DFT results

compound & symmetry & theory & result \\
\hline
V2Rh9Ir & P4/mmm & DFT (r2SCAN) & energy above the hull (EAH) 42 meV per atom; atomization energy per atom 5.71 eV/atom; N(EF) 0.97 per eV per atom; band value of the electronic specific heat coefficient 27.4 mJ/(mol K²); ρ_calc 12.43 g cm⁻³; energy of formation including the spin-orbit interaction -0.267 eV/atom \\
Zr5Ge2Si2 & Cmce & DFT (r2SCAN) & energy above the hull (EAH) 25 meV per atom; atomization energy per atom 5.97 eV/atom; N(EF) 0.62 per eV per atom; band value of the electronic specific heat coefficient 13.14 mJ/(mol K²); ρ_calc 6.30 g cm⁻³ \\
ScMnPt2 & Pmmm & DFT (r2SCAN) & energy above the hull (EAH) 26 meV per atom; atomization energy per atom 5.68 eV/atom; N(EF) 0.33 per eV per atom; band value of the electronic specific heat coefficient 3.12 mJ/(mol K²); ρ_calc 12.5 g cm⁻³; energy of formation including the spin-orbit interaction -0.995 eV/atom \\
Ba7In3N2 & Cmmm & DFT (r2SCAN) & energy above the hull (EAH) 35 meV per atom; atomization energy per atom 3.15 eV/atom; N(EF) 0.42 per eV per atom; band value of the electronic specific heat coefficient 11.9 mJ/(mol K²); ρ_calc 5.27 g cm⁻³ \\
Y2HfIr4Ga3 & P-4m2 & DFT (r2SCAN) & energy above the hull (EAH) 66 meV per atom; atomization energy per atom 6.02 eV/atom; N(EF) 0.43 per eV per atom; band value of the electronic specific heat coefficient 10.0 mJ/(mol K²); ρ_calc 11.84 g cm⁻³; energy of formation including the spin-orbit interaction -0.843 eV/atom \\
Hf2Se3 & Cc & DFT (r2SCAN) & energy above the hull (EAH) 18 meV per atom; atomization energy per atom 5.51 eV/atom; N(EF) 0.44 per eV per atom; band value of the electronic specific heat coefficient 5.15 mJ/(mol K²); ρ_calc 8.73 g cm⁻³; energy of formation including the spin-orbit interaction -1.443 eV/atom \\
Hf2RuIr & P4/mmm & DFT (r2SCAN) & energy above the hull (EAH) 55 meV per atom; atomization energy per atom 7.44 eV/atom; N(EF) 0.53 per eV per atom; band value of the electronic specific heat coefficient 5.04 mJ/(mol K²); ρ_calc 15.77 g cm⁻³; energy of formation including the spin-orbit interaction -0.909 eV/atom \\
PrTiGe & P4/nmm & DFT (r2SCAN) & energy above the hull (EAH) 5 meV per atom; N(EF) 0.50 per eV per atom; band value of the electronic specific heat coefficient 3.54 mJ/(mol K²); ρ_calc 6.25 g cm⁻³; μ_net without 4f moments 0.00 μB per formula unit \\
Ti3O & P312 & DFT (r2SCAN) & energy above the hull (EAH) 10 meV per atom; atomization energy per atom 5.74 eV/atom; N(EF) 0.52 per eV per atom; band value of the electronic specific heat coefficient 4.92 mJ/(mol K²); ρ_calc 4.90 g cm⁻³ \\
SrMg4Ni & Pmma & DFT (r2SCAN) & energy above the hull (EAH) 44 meV per atom; atomization energy per atom 2.29 eV/atom; N(EF) 0.58 per eV per atom; band value of the electronic specific heat coefficient 8.22 mJ/(mol K²); ρ_calc 2.81 g cm⁻³ \\
MgCoGe & Pnma & DFT (r2SCAN) & energy above the hull (EAH) 16 meV per atom; atomization energy per atom 3.63 eV/atom; N(EF) 0.37 per eV per atom; band value of the electronic specific heat coefficient 2.58 mJ/(mol K²); ρ_calc 5.84 g cm⁻³ \\
LiCuUTe3 & P21/m & r2SCAN+rVV10 & energy above the hull (EAH) 25 meV per atom; atomization energy per atom 4.02 eV/atom; N(EF) 0.23 per eV per atom; band value of the electronic specific heat coefficient 3.30 mJ/(mol K²); ρ_calc 7.34 g cm⁻³; energy of formation including the spin-orbit interaction -0.803 eV/atom \\
VPd2 & Immm & DFT (r2SCAN) & energy above the hull (EAH) 0.0 meV per atom; atomization energy per atom 4.60 eV/atom; N(EF) 0.63 per eV per atom; band value of the electronic specific heat coefficient 4.44 mJ/(mol K²); ρ_calc 10.12 g cm⁻³ \\
Ti4Ta2Nb5 & P-1 & DFT (r2SCAN) & energy above the hull (EAH) 42 meV per atom; atomization energy per atom 6.03 eV/atom; N(EF) 1.46 per eV per atom; band value of the electronic specific heat coefficient 37.8 mJ/(mol K²); ρ_calc 8.68 g cm⁻³; energy of formation including the spin-orbit interaction 0.037 eV/atom \\
LaNiCuSi2 & I-4m2 & DFT (r2SCAN) & energy above the hull (EAH) 15 meV per atom; atomization energy per atom 5.05 eV/atom; N(EF) 0.42 per eV per atom; band value of the electronic specific heat coefficient 4.90 mJ/(mol K²); ρ_calc 6.35 g cm⁻³ \\
Ca2Ni3AuGe4 & P-4m2 & DFT (r2SCAN) & energy above the hull (EAH) 66 meV per atom; atomization energy per atom 4.21 eV/atom; N(EF) 0.47 per eV per atom; band value of the electronic specific heat coefficient 11.0 mJ/(mol K²); ρ_calc 7.26 g cm⁻³; energy of formation including the spin-orbit interaction -0.509 eV/atom \\